Simulation summary

crystal; space group; method; result
β-Zn2V2O7; -; r²SCAN; "cell volume V 266.4 Å³; number of formula units Z 2"
zinc blende BN; -; HSE06+D3; "unit cell volume 45.92 Å³; number of atoms in the cell 8"
MoRe2Se4; #2; r²SCAN+rVV10; unit cell volume (14 atoms) 295.5 Å³
Li2BaSnTe4; I-42m; LDA; "cell volume V (16 atoms) 497.0 Å³; volume per atom 31.06 Å³"
CaLa5Se8; #82; r²SCAN+rVV10; cell volume (28 atoms) 738.4 Å³
ZnCdGeSiAs4; #82; MACE-MPA-0 (machine-learned potential); "volume of the conventional unit cell 390.4 Å³; number of formula units Z 2"
Ti6C5; #12; r²SCAN; "unit cell volume (22 atoms) 244.2 Å³; volume per atom 11.10 Å³"
HgZnSe2; P3m1; vdW-DF3-opt1; "volume of the conventional unit cell 206.4 Å³; number of formula units Z 2"
Ni2In2Sb; P-3m1; GGA-PBEsol; "unit cell volume (5 atoms) 88.81 Å³; volume per atom 17.76 Å³"
MnPd3O6; #65; r²SCAN; "unit cell volume 222.6 Å³; number of atoms in the cell 20"
Pd3Sn; Fm-3m; LDA; "cell volume V 245.8 Å³; number of formula units Z 4"
ZnSnN2; #156; GGA-PBEsol; "cell volume V 53.78 Å³; number of formula units Z 1"
CaZnOS; #186; r²SCAN; unit cell volume (8 atoms) 138.0 Å³
ordered Hf0.5Ti0.5S2; #164; PBE+D3(BJ); "cell volume V 119.9 Å³; number of atoms in the cell 6"
Cu2As; #129; PET-OMat-S (machine-learned potential); "volume of the conventional unit cell 85.90 Å³; number of atoms in the cell 6; volume per atom 14.32 Å³"
TaWGe2Si2; #12; GGA-PBEsol; "unit cell volume 175.1 Å³; number of atoms in the cell 12"
3C-SiC; F-43m; non-SCC DFTB (tight binding); "cell volume V 84.27 Å³; number of atoms in the cell 8"
rock-salt InN; Fm-3m; PBE+D3(BJ); "volume of the conventional unit cell 101.7 Å³; number of formula units Z 4"
TaRuN; #129; r²SCAN; "unit cell volume 71.65 Å³; number of formula units Z 2"
CdI2-type MnI2; -; GGA-PBEsol; "unit cell volume 97.89 Å³; number of formula units Z 1"
La4P3Te; P63/mmc; r²SCAN+rVV10; "unit cell volume 466.9 Å³; number of atoms in the cell 16"
MoPt3; Pmmn; r²SCAN; "cell volume 121.5 Å³; number of formula units Z 2"
RbNpCl6; #163; r²SCAN+rVV10; "unit cell volume 514.2 Å³; number of atoms in the cell 16"
NiCoO2; #166; r²SCAN-L; "conventional cell volume (hexagonal axes) 114.7 Å³; number of atoms in the cell 12; volume per atom 9.558 Å³"